r2SCAN meta-GGA gives cubic intermetallic ZrCoIrGa (F-43m) an electronic density of states at the Fermi level N(EF) of 0.29 per eV per atom.